Calculated properties

| compound | space group | method | remark | result |
|---|---|---|---|---|
| V4OF11 | C2 | r2SCAN+U | - | net magnetic moment 7.00 μB per formula unit |
| hexagonal LiHgBO$_{3}$ | P-6 | r2SCAN | - | magnetic moment per formula unit 0.00 μB |
| orthorhombic ZrFe$_{6}$Ga$_{6}$ | Immm | PBE | - | total magnetic moment 10.30 μB/formula unit |
| tetragonal Ba$_{2}$PrRuO$_{6}$ | I4/mmm | HSE12s | another spin order may be lower | magnetic moment 3.0 μB per formula unit |
| Ta2W3Ge2Si8 | I4/mmm | r2SCAN+rVV10 | - | total magnetic moment per formula unit 0.00 μB |
| hexagonal Ti$_{2}$NbAlC$_{2}$ | P6$_{3}$/mmc | PBEsol | - | net moment per formula unit 0.00 μB |
| orthorhombic La$_{2}$FeGaO$_{6}$ | Amm2 | r2SCAN | - | total spin moment 0.00 μB per formula unit |
| orthorhombic Ag$_{2}$SbTe$_{3}$ | Immm | r2SCAN+rVV10 | - | total spin moment 0.00 μB per formula unit |
| wurtzite CoO | P63mc | r2SCAN+rVV10 | - | net moment 0.00 μB per formula unit |
| tetragonal Sc$_{2}$Ni | I4/mmm | r2SCAN | - | net moment 0.00 μB/formula unit |
| L12 Ni3Fe | Pm-3m | r2SCAN | - | magnetic moment 5.22 μB per formula unit |
| Fe14CoNi | Cmmm | PBEsol | - | net magnetic moment 35.05 μB/formula unit |
| tetragonal ScTi$_{2}$AlC | P4/mbm | r2SCAN+rVV10 | - | net moment 0.00 μB/formula unit |
| orthorhombic NaSiAsS | Amm2 | r2SCAN+rVV10 | - | net magnetic moment per formula unit 0.00 μB |
| Bi2Se3 | Cmcm | r2SCAN+rVV10 | - | net magnetic moment 0.00 μB/formula unit |
| tetragonal SnRuF$_{8}$ | P4/mmm | r2SCAN | - | total spin moment 2.9 μB/formula unit |
| orthorhombic MnFeCo$_{2}$Ni$_{4}$ | Pmm2 | LDA | another spin order may be lower | total spin moment per formula unit 10.39 μB |
| Ni2FeO2(BO3) | Pbam | r2SCAN | - | net magnetic moment per formula unit 3.00 μB |
| tetragonal Pd$_{4}$Be$_{3}$Al | P4/mmm | r2SCAN | - | total magnetic moment 0.00 μB/formula unit |
| orthorhombic FeHfO$_{3}$ | Cmcm | r2SCAN | - | total spin moment 0.00 μB/formula unit |
| rhombohedral TiFe$_{5}$Si$_{2}$ | R-3m | r2SCAN+rVV10 | - | net magnetic moment per formula unit 4.0 μB |
| orthorhombic RbVCl$_{5}$ | Imm2 | r2SCAN+U+rVV10 | - | magnetic moment per formula unit 1.00 μB |
| cubic NpB$_{12}$ | Fm-3m | r2SCAN | - | magnetic moment per formula unit 3.55 μB |
| Mg5ZnAs4 | P3m1 | r2SCAN+rVV10 | - | magnetic moment per formula unit 0.00 μB |